Au3La2Sr [P4/mmm] | r²SCAN | colour CIELAB (L*): 83 | colour CIELAB (a*): -9 | colour CIELAB (b*): 27 | colour CIELAB (C*): 29
Pt4Ni3Si [I4/mmm] | r²SCAN | electrons per atom (filled shells, Ni 3d): 8.8 | band centre from the Fermi level (filled shells, Ni 3d): -1.90 eV | electrons per atom (filled shells, Pt 5d): 9.0 | band centre from the Fermi level (filled shells, Pt 5d): -4.02 eV | electrons per atom (filled shells, Si 3p): 2.8 | band centre from the Fermi level (filled shells, Si 3p): -5.68 eV
face-centered cubic Y | r²SCAN | plasma frequency: 4.14 eV | rms Fermi velocity: 3.63 ×10⁵ m/s | resistivity times mean free path: 10.6 ×10⁻¹⁶ Ω m²
BiGaIn4 [P4/mmm] | r²SCAN | plasma frequency: 8.30 eV | rms Fermi velocity: 12.3 ×10⁵ m/s | resistivity times mean free path: 9.13 ×10⁻¹⁶ Ω m² | lowest plasma frequency: 7.85 eV | highest plasma frequency: 8.52 eV | resistivity times mean free path along best axis: 8.67 ×10⁻¹⁶ Ω m²
Cs2Ag2PuSe4 [C2/m] | r2SCAN+rVV10 | mean electron effective mass: 6.60 electron masses
ordered Ga0.5Al0.5P [R3m], +0.75% biaxial strain in the (0001) plane | PBEsol | lowest optical phonon at the zone centre (negative if imaginary): 90.22 cm⁻¹
Ga2Ti5Si2 [Cmce] | r²SCAN | absorption of a small sphere in water (400 to 700 nm): 15 μm²/μm³ | absorption of a small sphere in water (700 to 1350 nm): 5.2 μm²/μm³
Al3GaIn2P6 [C2], Si at the In position (SiIn) (site 1 of 2), 1 in 6 | r²SCAN | lattice constant a: 5.589 Å | lattice constant b: 16.75 Å | lattice constant c: 5.564 Å | mean distance from the doped site to its 4 nearest neighbours: 2.308 Å | change in volume per atom: -1.813 %